{"formula": "trigonal FeCu3Al6", "sg": "P-3m1, trigonal", "xc": "r²SCAN", "unit cell volume (20 atoms) [Å³]": 286.8}
{"formula": "wurtzite ZnO", "sg": "P63mc", "xc": "HISS", "unit cell volume [Å³]": 46.82, "number of atoms in the cell": 4}
{"formula": "MgPtIn", "sg": "I4mm", "xc": "PBEsol", "unit cell volume [Å³]": 105.9, "number of formula units Z": 2}
{"formula": "tetragonal NiIrCu6", "sg": "P4/mmm, tetragonal", "xc": "r²SCAN", "unit cell volume [Å³]": 94.11, "number of formula units Z": 1}
{"formula": "orthorhombic ordered La4SbSe0.5S2.5", "sg": "Fmmm, orthorhombic", "xc": "PBEsol", "unit cell volume [Å³]": 1741, "number of atoms in the cell": 64, "volume per atom [Å³]": 27.20}
{"formula": "monoclinic CrCo2", "sg": "Cm, monoclinic", "xc": "PBEsol", "unit cell volume (Z = 4) [Å³]": 123.3, "volume per atom [Å³]": 10.28}
{"formula": "triclinic NaErP2S6", "sg": "P-1, triclinic", "xc": "r²SCAN", "unit cell volume [Å³]": 447.2, "number of atoms in the cell": 20}
{"formula": "trigonal YAlSe3", "sg": "P3m1, trigonal", "xc": "rev-vdW-DF2", "unit cell volume (Z = 1) [Å³]": 133.6, "volume per atom [Å³]": 26.72}